- NiO2 in I41/amd: HSE06 (remark: doubtful: it includes the strain energy of another functional's geometry) energy relative to the P-3m1 structure 305.2 meV/atom